DFT results

Q: What does r²SCAN+U+rVV10 give for FeIrBr6 (P-31c, trigonal)?
A: The shortest Ir–Br bond length is 2.49 Å and the shortest Fe–Br bond length is 2.55 Å.

Q: What does r²SCAN+rVV10 give for Rb3Y2CrSe6 (C2/m)?
A: The shortest Cr–Se bond length is 2.64 Å, the shortest Y–Se bond length is 2.86 Å and the shortest Rb–Se bond length is 3.34 Å.

Q: What does r²SCAN+rVV10 give for CsCuInBr6 (P1, triclinic)?
A: The shortest Cu–Br bond length is 2.44 Å, the shortest In–Br bond length is 2.57 Å and the shortest Cs–Br bond length is 3.60 Å.

Task: estimate the r²SCAN+rVV10 result for Sr3Pt2Bi4 (C2/m, monoclinic).
Answer: shortest Pt–Bi bond length 2.76 Å, shortest Sr–Pt bond length 3.03 Å and shortest Sr–Bi bond length 3.41 Å

Task: estimate the r²SCAN+rVV10 result for C16H20MnN6O8 (P-1, triclinic).
Answer: shortest O–H bond length 0.97 Å, shortest N–H bond length 1.04 Å, shortest C–H bond length 1.08 Å, shortest C–O bond length 1.26 Å, shortest C–N bond length 1.32 Å and nearest-neighbour C–C distance 1.37 Å

Q: What does r²SCAN+U give for Mn9TiO20 (C2/m, monoclinic)?
A: The shortest Mn–O bond length is 1.90 Å and the shortest Ti–O bond length is 1.95 Å.

Q: What does r2SCAN meta-GGA give for Mg2Fe3Sb (R-3m)?
A: The nearest-neighbour Fe–Fe distance is 2.58 Å, the shortest Fe–Sb bond length is 2.59 Å and the shortest Mg–Fe bond length is 3.00 Å.

Q: What does r2SCAN meta-GGA give for yttrium selenide fluoride (Cmcm, orthorhombic)?
A: The shortest Y–F bond length is 2.28 Å and the shortest Y–Se bond length is 2.81 Å.

Task: estimate the r²SCAN+rVV10 result for Ba3Sr2CaTe6 (C2/m, monoclinic).
Answer: shortest Ca–Te bond length 3.27 Å, shortest Sr–Te bond length 3.33 Å and shortest Ba–Te bond length 3.45 Å

Q: What does r²SCAN+U give for Li4PbCoO6 (C2, monoclinic)?
A: The shortest Co–O bond length is 1.89 Å, the shortest Li–O bond length is 1.95 Å and the shortest Pb–O bond length is 2.16 Å.

Q: What does r2SCAN meta-GGA give for Sc8FeGa2 (C2/m, monoclinic)?
A: The shortest Sc–Fe bond length is 2.49 Å and the shortest Sc–Ga bond length is 2.82 Å.

Task: estimate the r2SCAN meta-GGA result for PdPtZn2 (P4/mmm, tetragonal).
Answer: shortest Pd–Zn bond length 2.64 Å and shortest Pt–Zn bond length 2.65 Å

Q: What does r2SCAN meta-GGA give for Ca2Cu4Al5 (Fmmm)?
A: The shortest Cu–Al bond length is 2.47 Å and the shortest Ca–Cu bond length is 3.05 Å.

Q: What does r2SCAN meta-GGA give for BaIr4In2Ge4 (I-42m, tetragonal)?
A: The shortest Ir–Ge bond length is 2.40 Å, the shortest Ir–In bond length is 2.81 Å and the shortest Ba–Ge bond length is 3.27 Å.

Q: What does r2SCAN meta-GGA give for LaRh2SbP (P4/nmm)?
A: The shortest Rh–P bond length is 2.38 Å, the shortest Rh–Sb bond length is 2.63 Å and the shortest La–P bond length is 3.16 Å.

Q: What does r2SCAN meta-GGA give for Pd4Cu7Au (P-3m1, trigonal)?
A: The nearest-neighbour Cu–Cu distance is 2.45 Å, the shortest Pd–Cu bond length is 2.55 Å and the shortest Cu–Au bond length is 2.59 Å.

Task: estimate the r²SCAN+rVV10 result for C4N4S3 (Pbcn, orthorhombic).
Answer: shortest C–N bond length 1.16 Å, nearest-neighbour C–C distance 1.40 Å and shortest N–S bond length 1.57 Å

Task: estimate the r2SCAN meta-GGA result for WMoB (Fmmm, orthorhombic).
Answer: shortest W–B bond length 2.37 Å and shortest Mo–B bond length 2.38 Å

Q: What does r²SCAN+U+rVV10 give for Mn3I7Br (P3m1, trigonal)?
A: The shortest Mn–Br bond length is 2.72 Å and the shortest Mn–I bond length is 2.83 Å.

Task: estimate the r2SCAN meta-GGA result for Ca2Zn6Sn (P-3m1, trigonal).
Answer: nearest-neighbour Zn–Zn distance 2.53 Å, shortest Zn–Sn bond length 2.83 Å and shortest Ca–Zn bond length 3.15 Å

Q: What does r2SCAN meta-GGA give for Sr2Ag (C2/m)?
A: The nearest-neighbour Ag–Ag distance is 2.91 Å and the shortest Sr–Ag bond length is 3.30 Å.

Task: estimate the r2SCAN meta-GGA result for Hf4Ta2C3As3 (C2/c, monoclinic).
Answer: shortest Ta–C bond length 2.25 Å, shortest Hf–C bond length 2.31 Å and shortest Ta–As bond length 2.69 Å

Task: estimate the r²SCAN+rVV10 result for Mg2SnBi (P4/mmm, tetragonal).
Answer: shortest Mg–Bi bond length 3.21 Å and shortest Mg–Sn bond length 3.21 Å

Q: What does r2SCAN meta-GGA give for CrNi2Pt (I-4m2, tetragonal)?
A: The shortest Cr–Ni bond length is 2.57 Å and the shortest Ni–Pt bond length is 2.57 Å.